First-principles data

formula	space group	method	result
BaSrAgGe	R3m	HISS	theoretical band gap 0.00 eV
Mg₉InAl₂	P4/mmm	r²SCAN	shear modulus 26.5 GPa; Young's modulus 66.9 GPa; Poisson ratio 0.26; density 2.53 g/cm³; hydrostatic bulk modulus 47.1 GPa; universal anisotropy index 0.09